When Si0.8Ta0.2O2.1/GaN is calculated with r2SCAN meta-GGA (remark: a learned potential made the glass), the density of the insulating layer is 3.264 g/cc and the insulator's high-frequency relative permittivity ε∞ is 2.460.

We ran r2SCAN meta-GGA on Ga0.8Al0.2O1.09N0.27/4H-SiC (remark: a learned potential made the glass) and found that its density of the insulating layer is 4.627 g/cc and its insulator's high-frequency relative permittivity ε∞ is 3.642.

When B0.5Mg0.5O0.91N0.23/4H-SiC is calculated with r2SCAN meta-GGA (remark: a learned potential made the glass), the density of the insulating layer is 2.307 g/cc and the insulator's high-frequency relative permittivity ε∞ is 2.540.

We ran r2SCAN meta-GGA on Dy2Si2O7/3C-SiC (remark: a learned potential made the glass; this method failed its lab check) and found that its density of the insulating layer is 5.435 g/cc and its insulator's high-frequency relative permittivity ε∞ is 2.987.

When Al0.8Sc0.2O0.91N0.39/GaN is calculated with r2SCAN meta-GGA (remark: a learned potential made the glass), the density of the insulating layer is 3.08 g/cc and the insulator's high-frequency relative permittivity ε∞ is 3.48.

When Ga0.8Al0.2O1.5/GaAs is calculated with r2SCAN meta-GGA (remark: a learned potential made the glass; this method failed its lab check), the density of the insulating layer is 4.537 g/cc and the insulator's high-frequency relative permittivity ε∞ is 3.220.

We ran r2SCAN meta-GGA on Ga0.8Nb0.2O1.7/MoS2 monolayer (remark: a learned potential made the glass; this method failed its lab check) and found that its density of the insulating layer is 4.458 g/cc and its insulator's high-frequency relative permittivity ε∞ is 3.368.

When amorphous Be0.6Ta0.4O1.6 on GaN is calculated with r2SCAN meta-GGA (remark: a learned potential made the glass), the density of the insulating layer is 5.377 g/cc and the insulator's high-frequency relative permittivity ε∞ is 3.354.